Simulation summary

cristobalite-type AlPO₄ [I4̄, no. 82]; DFT (PBE); volume of the conventional unit cell 193.5 Å³; number of atoms in the cell 12
BeZn₃S₂Se₂ [R3m, no. 160]; r²SCAN+D3(BJ)-ATM; unit cell volume (hexagonal axes) 468.6 Å³; number of atoms in the cell 24
Au₃NbSe₄ [P4̄3m, no. 215]; r²SCAN+rVV10; cell volume V 215.9 Å³; number of atoms in the cell 8; volume per atom 26.99 Å³
Ba₂Cu₃S₅ [Cmmm, no. 65]; DFT (r2SCAN); cell volume V 479.9 Å³; number of formula units Z 2; volume per atom 24.00 Å³